crystal, symmetry, system, functional, result, observed
hexagonal TiO2 (titanium(IV) oxide), No. 194, under 8 GPa, DFT (PBEsol), lowest optical-branch frequency at the BZ center (negative for an imaginary mode) -155.4 cm⁻¹; average high-frequency dielectric constant 3.159; direction-averaged n(0) 1.777; double refraction (ne − no) 0.007, "TiO2 (phase not stated) at ambient pressure: refractive index 2.584 (single crystal); TiO2 (rutile, P42/mnm) at ambient pressure: electronic permittivity 7 (single crystal, direction not clearly stated), size of the birefringence 0.29 (at 589 nm, uniaxial positive)"
dehydroxylated pyrophyllite (Al2Si4O11), P-1, -, rVV10, lowest optical-branch frequency at the BZ center (negative for an imaginary mode) 72.29 cm⁻¹, -
monoclinic LaYMo2N6 (lanthanum yttrium molybdenum nitride), No. 6, -, DFT (PBEsol), lowest optical-branch frequency at the BZ center (negative for an imaginary mode) 49.36 cm⁻¹, -
monoclinic SnGe3S4, No. 6, "ε_biax = +2.4% in the (001) plane, all other strains zero", r2SCAN+rVV10, lowest optical-branch frequency at the BZ center (negative for an imaginary mode) 44.37 cm⁻¹, -